Simulation summary

compound & space group & case & functional & remark & result \\
\hline
Sn6N6TeS2 & P-31m & - & r²SCAN & - & near-Fermi-level density of states (DOS, window half-width ≈ 0.4 eV) 0.188 states/eV per atom; single-crystal elastic constant C11 208.8 GPa; single-crystal elastic constant C12 97.33 GPa; single-crystal elastic constant C13 77.01 GPa; single-crystal elastic constant C33 183.1 GPa; single-crystal elastic constant C44 13.79 GPa \\
MgCuP & Pnma & - & r²SCAN+SOC & The undoped crystal's own electrons and holes change the coefficient by 10 μV/K or more up to 10¹⁸ per cm³ at 300 K, up to 10¹⁹ at 600 K and up to 10²⁰ at 900 K, and the second set's often at heavier doping and lower temperature too. Those values, of which some even have their sign reversed, hang on the gap, and on giving electrons and holes the same relaxation time. r2SCAN usually makes a gap too narrow. HSE06 gives these bands a gap of 0.50 eV & undoped c-axis Seebeck coefficient at 300 K -322 μV K⁻¹; undoped c-axis Seebeck coefficient at 600 K -181 μV K⁻¹; undoped c-axis Seebeck coefficient at 900 K -129 μV K⁻¹ \\
tetragonal LaAgMo$_2$O$_8$ & I$\bar{4}$, tetragonal & electrons in the conduction band & HSE06+SOC & - & maximum PF/τ at 300 K 9.2 ×10¹⁰ W/(m K² s); maximum PF/τ at 600 K 17 ×10¹⁰ W/(m K² s); maximum PF/τ at 900 K 24 ×10¹⁰ W/(m K² s) \\
monoclinic Au$_2$AgNiIn$_2$ & C2, monoclinic & +3% biaxial (010) strain at constant perpendicular cell length & r²SCAN & - & mean distance to the closest neighbouring atom 2.680 angstrom; smallest first-neighbour distance of gold 2.643 angstrom; longest center-to-vertex distance in the Au coordination polyhedron 3.156 angstrom \\
monoclinic AuSb & P2$_1$/m, monoclinic & - & GGA-PBEsol & - & lowest zone-centre optic mode frequency (negative when imaginary) 41.36 cm-1 \\
triclinic Cu$_4$Mo$_5$O$_{17}$ & P$\bar{1}$, triclinic & positive charge carriers (holes) & HSE06+SOC & The holes are so heavy that they may hop rather than move in bands, which the calculation assumes & Seebeck coefficient S at T = 300 K and doping concentration 1e+18 cm⁻³ 670 μV K⁻¹; Seebeck coefficient S at T = 300 K and doping concentration 1e+19 cm⁻³ 472 μV K⁻¹; Seebeck coefficient S at T = 300 K and doping concentration 1e+20 cm⁻³ 274 μV K⁻¹; Seebeck coefficient S at T = 300 K and doping concentration 1e+21 cm⁻³ 86 μV K⁻¹ \\
rhombohedral Mn$_3$TeO$_6$ & R$\bar{3}$, rhombohedral & evaluated at temperature T = 300 K & r²SCAN+U & - & intragranular κ$_{lat}$ along the a axis (grain size 100 nm) 2.9 W/(m·K); lattice thermal conductivity along the b axis within a single 100 nm grain 2.9 W/(m·K); c-axis lattice thermal conductivity of a single 100 nm grain 2.7 W/(m·K) \\
orthorhombic HfSn$_3$O$_8$ & Pmmm, orthorhombic & - & r²SCAN & - & formation enthalpy -2.34 eV atom⁻¹ \\
monoclinic ordered GeTe$_{0.75}$S$_{0.25}$(010) surface & P2/c, monoclinic & - & r²SCAN+rVV10 & - & E$_{surf}$ 0.33 J/m2 \\
orthorhombic NpCm$_2$N$_4$ & Pbam, orthorhombic & - & r²SCAN & - & 6d orbital population per Np atom (occupied states) 1.8; Np 6d-band center vs. VBM (occupied states) -3.59 eV; 5f orbital population per Np atom (occupied states) 3.7; Np 5f-band center vs. VBM (occupied states) -1.66 eV; Cm 6d PDOS per atom integrated over occupied states 1.5; centre of the filled Cm 6d band with respect to the valence band maximum -3.06 eV \\
tetragonal CaTiNi$_2$ & P4/mmm, tetragonal & - & r²SCAN & - & Im ε$_{inter}$ at ħω = 3 eV 13; Im ε$_{inter}$ at ħω = 5 eV 5.1 \\
rhombohedral SrPdZnGa & R3m, rhombohedral & - & r²SCAN & - & worst-axis ρ$_{0λ}$ 50.6 ×10⁻¹⁶ Ω m² \\
monoclinic TeO & P2$_1$, monoclinic & - & r²SCAN+rVV10 & - & calculated band gap 0.88 eV \\
tetragonal SmOs$_4$B$_4$(110) surface & P4$_2$/n, tetragonal & terminated by half a layer of Sm, with B beneath & r²SCAN & - & out-of-plane displacement of outer samarium atoms (positive away from the slab centre) -0.29 angstrom \\
Y2NiRuO6 & P21/c & at 300 K & r²SCAN+U & - & median MFP of heat-carrying phonons 47 nm; median velocity of the phonons responsible for heat conduction 3.2 km s⁻¹; median τ$_{ph}$ (heat carriers) 11 ps \\
monoclinic InGa$_2$Sb$_3$ & Cc, monoclinic & - & r²SCAN+rVV10 & - & rigidity modulus 29.9 GPa; Young's modulus of elasticity 75.3 GPa; Poisson's ratio 0.26; ρ 5.65 g/cm3; modulus of hydrostatic compression 52.2 GPa; universal anisotropy 0.48 \\